DFT results

Formula; Space group; Method; Remark; Net magnetic moment [μB per formula unit]
Ni4Pt3; Imm2; PBEsol; another spin order may be lower; 3.68
cubic CrIPo; F-43m, #216; r²SCAN+rVV10; -; 0.00
tetragonal C2CrHf4N3; I4mm, #107; r2SCAN; not the ground state; 2.62
LiBaAs; P63/mmc; r2SCAN; -; 0.00
rhombohedral CrHf3N8Sc3; R-3m, #166; PBEsol; another spin order may be lower; 2.23
cubic CFe3Li; Pm-3m, #221; AM05; -; 5.03
LiMgHf2Sb2; P-4m2; PBE; -; 0.00
monoclinic Ge8Pt7Sc16; Pm, #6; r2SCAN; the magnetic order is undecided; 1.29
Mg2Zn3SeS4; Imm2; r2SCAN; -; 0.00
CsY3Zn4Te2; P-3m1; r2SCAN; the magnetic order is undecided; 0.26
trigonal As2Cd2Ra; P-3m1, #164; r²SCAN+rVV10; -; 0.00
orthorhombic Au5Co; Cmmm, #65; r²SCAN+rVV10; not the ground state; 1.98
Ti2NbAu2B4; C2/m; r2SCAN; -; 0.00
tetragonal Co5Mn4; I4/mmm, #139; HSE06; another spin order may be lower; 22.97
orthorhombic Mn2OS3; Pmn2_1, #31; PBEsol; not the ground state; 5.61
tetragonal Cu12FeIn3; P4/mmm, #123; HSE06; another spin order may be lower; 2.96
LiAlH4; P21/c; r²SCAN0; -; 0.00
Be11Al2C7; R3m; r2SCAN; -; 0.00
orthorhombic In5Te3; Cmcm, #63; r²SCAN+rVV10; -; 0.00
α-CaCr2O4; -; r²SCAN+U; -; 0.00
SrCdGeS4; Ama2; r²SCAN+rVV10; -; 0.00
PbZrSi2O8; Pmma; r²SCAN+rVV10; -; 0.00
triclinic O9Zr4; P1, #1; r2SCAN; -; 0.00
tetragonal Al2IrMn4Ni; P-4m2, #115; r2SCAN; -; 1.40